TaCa$_{5}$N$_{4}$F$_{2}$ (space group Amm2)
functional: r2SCAN
C11: 129 GPa
C12: 49.8 GPa
C13: 22.8 GPa
C22: 120 GPa
C23: 41.7 GPa
C33: 169 GPa